Calculated properties

DFT (r2SCAN) gives SrOsO3 (Pm-3m) a lowest of the three principal plasma energies of 0.53 eV, a planar-surface α$_s$ of 52 %, a plasmonic quality factor −ε$_1$/ε$_2$ at 633 nm of 0.79, a reflectivity R(λ = 633 nm) of 29 %, a visible light transmission (VLT) at 10 nm film thickness of 94 % and an absolute reflectance anisotropy between polarizations at 633 nm of 81 points.
DFT (PBEsol) predicts that the strontium palladium sulfide Sr$_2$PdS$_3$ (Immm) has an atomic volume of 23.2 Å^3/atom.
VASP (PBEsol) gives SnO grown in a hydrogen ambient (10^−3 bar, 700 °C, anion share 1) with In at a doping level of 10^19.8 cm⁻³ (remark: hydrogen from H2 or its compound with the anion, whichever gives it the lower chemical potential) a log₁₀(p/cm⁻³) of 19.87, an acceptor binding energy of 0.0606 eV and a supersaturation Δμ of -0.0331 eV.
DFT (PBEsol) predicts that Zn2Sn2AsP3 (C2) has a CBM effective mass of 0.05 m_e.
HSE06+D3 predicts that the thallium lutetium selenide TlLuSe$_2$ (R-3m) has a computed minimum direct energy gap of 2.46 eV, a ρ of 8.36 g/cc and an energy relative to the most stable decomposition products of -81 meV atom⁻¹.
PBEsol on HSE06 bands with spin–orbit coupling gives zinc-blende gallium monophosphide a mean mobility of electrons over crystal directions at room temperature of 279.2 cm²/Vs, a directionally averaged electron mobility in the plane of the applied strain at room temperature of 279.2 cm²/Vs, a 300 K electron mobility, perpendicular to the plane of strain of 279.2 cm²/Vs, a hole mobility μ$_h$ at room temperature (averaged over directions) of 240.2 cm²/Vs, a 300 K average hole mobility in the plane of the applied strain of 240.2 cm²/Vs and a μ$_p$ normal to the strained plane at room temperature of 240.2 cm²/Vs. Measurements on GaP (F-43m) find an electron mobility of 190 cm²/(V s) (zinc blende, 300 K) and a hole mobility of 150 cm²/(V s) (sphalerite, 293 K).
MACE-MPA-0 (machine-learned potential) gives ZnCSe$_3$ (R-3c) an elastic tensor component C$_{44}$ of 9.83 GPa, a Voigt-Reuss-Hill Poisson ratio ν$_{VRH}$ of 0.369, a longitudinal wave speed c$_L$ in a polycrystal of 3.339 km/s, a transverse sound velocity v$_t$ of the polycrystalline aggregate of 1.521 km/s and a Debye characteristic temperature from elastic data of 183.2 K.
Boltzmann equation in PET-MAD, on a structure that the potential relaxed and DFT didn't gives ScAlO$_3$ (scandium orthoaluminate) (R3m) (temperature: 300) an average lattice thermal conductivity at room temperature from the Boltzmann transport equation with a machine-learned potential of 19.07 W/m·K, a highest principal lattice thermal conductivity at room temperature from the Peierls–Boltzmann equation with a machine-learned force field of 19.77 W/m·K, a lattice contribution to the thermal conductivity at room temperature, minimized over direction (Boltzmann equation, ML interatomic potential) of 17.67 W/m·K, a lattice thermal conductivity anisotropy ratio κ$_{max}$/κ$_{min}$ at room temperature (BTE, machine-learned potential) of 1.12, a Tr(κ$_L$)/3 of the isotope-pure crystal at room temperature from the phonon Boltzmann equation with an ML interatomic potential of 19.08 W/m·K and a mean frequency-normalised phonon linewidth at room temperature from MLIP-based Boltzmann transport of 2.0 %.
DFT (r2SCAN) gives LiSbSi2O6 (Cc) a magnetic moment per atom of 0.00 Bohr magnetons per atom.
DFT (PBEsol) predicts that Ba4SnS4F4 (I-42m) has a ΔH$_f$ of -2.55 eV per atom.
DFT (LDA) gives Zn5STe4 (R3m) a CBM effective mass of 0.12 m_e.
r2SCAN+U predicts that FeReF7 (P1) has an atomic volume of 14.6 Å^3/atom.
DFT (r2SCAN) predicts that the sodium silver lead fluoride NaAgPb$_2$F$_6$ (R3) has a ρ of 6.86 g/cc, an energy relative to the most stable decomposition products of 29 meV atom⁻¹ and a cohesive energy (E$_{coh}$) of 3.81 eV per atom.
r2SCAN+rVV10 predicts that RuOCl$_2$·2H$_2$O (C2/m) has a ρ of 3.12 g/cc and a cohesive energy (E$_{coh}$) of 3.76 eV per atom.
hybrid DFT (HSE06) predicts that AlMoO4 (C2/m) has a computed band gap E$_g$ of 2.18 eV.
DFT (r2SCAN) gives the sodium calcium copper fluoride Na$_2$CaCuF$_7$ (Imma) a ΔH$_f$ of -2.85 eV per atom.
r2SCAN+rVV10 gives LiCeBi2 (P4/nmm) a ρ of 8.51 g/cc and a cohesive energy (E$_{coh}$) of 3.58 eV per atom.
PET-OMAD-S (machine-learned potential) gives ordered In$_{0.75}$Al$_{0.25}$Sb (P-43m) an empirically estimated Vickers hardness of 3.315 GPa, a longitudinal wave speed c$_L$ in a polycrystal of 3.633 km/s, a transverse sound velocity v$_t$ of the polycrystalline aggregate of 2.019 km/s and a Debye characteristic temperature from elastic data of 208.5 K.
DFT (r2SCAN) gives CeBeSi2 (Cmcm) a ρ of 4.98 g/cc, an energy relative to the most stable decomposition products of 47 meV atom⁻¹, a cohesive energy (E$_{coh}$) of 4.75 eV per atom and a DOS(E$_F$) of 0.73 per eV per atom.
r2SCAN linear response, mean field predicts that the manganese bismuth antimonide Mn$_2$BiSb (P-3m1) (transition: Curie) has a linear-response mean-field estimate of the Curie point of 777 K.
DFT (PBEsol) predicts that AlB2-type zirconium boride (P6/mmm) has an a of 3.155 Å, a cell length c of 3.506 Å, a ρ of 6.199 g/cc, an average nearest-neighbor distance of 2.057 Å, a smallest first-neighbour distance of boron of 1.822 Å and a longest B bond length in the first coordination shell of 1.822 Å. Measurements on it find a = 3.17, c = 3.53 Å and a density of 6.08 g/cm³.
DFT (r2SCAN) gives KGd4O2N3 (R-3m) (remark: the magnetic order is undecided) a maximum local magnetic moment of 6.93 Bohr magnetons, a net magnetization of 2.05 T, an abs(P(E$_F$)) of 100 % and an E(lowest non-FM order) − E(FM) of 0.0 meV per magnetic atom.
HSE (33% exact exchange) defect energies in mass action gives GaAs containing 10^20.48 Be atoms/cm³, grown at 900 °C and anion richness 0.72 (0 = anion-poor, 1 = anion-rich) (remark: in holes, at the solubility limit) a base-10 logarithm of the doping limit per cm³ of 19.86.
DFT (PBEsol) predicts that chalcopyrite AISe (I-42d) has a computed band gap E$_g$ of 0.00 eV. When it is measured, the band gap is 1.24 eV (chalcopyrite, 300 K).